We ran r²SCAN+rVV10 on Nb2PtSe2S4 (C2/m) (300 K) (remark: metallic, and in good metals electrons carry most of the heat; the lattice part leaves out scattering by electrons, so may be too high) and found that its lattice thermal conductivity κL of an individual 100 nm crystallite along the a axis is 1.2 W/(m·K), its b-axis κph within one 100 nm crystallite is 16 W/(m·K) and its intragranular κ_lat along the c axis (grain size 100 nm) is 4.3 W/(m·K).
When Na replacing Zr in polar orthorhombic ZrO2 is calculated with r²SCAN with HSE06 band edges (remark: further charges may be stable), the (0/-1) thermodynamic transition level above the valence band edge is 1.06 eV, the (0/-1) thermodynamic transition level below the conduction band edge is 4.44 eV, the (-1/-3) thermodynamic transition level above the valence band edge is 1.40 eV and the (-1/-3) thermodynamic transition level below the conduction band edge is 4.10 eV.
We ran r²SCAN and PBEsol+U on AgAuCr2Se4 (P-6m2) and found that its elastic constant C11 is 89.0 GPa, its elastic constant C12 is 29.6 GPa, its elastic constant C13 is 47.5 GPa, its elastic constant C33 is 239 GPa and its elastic constant C44 is 3.8 GPa.
When PbTeF6 (P21/c) is calculated with r2SCAN meta-GGA, the electron effective mass at 9° from the a axis is 1.3 m_e, the effective mass of electrons along the crystallographic b axis is 2.6 m_e and the me* at 9° from the ab-plane normal is 3.8 m_e.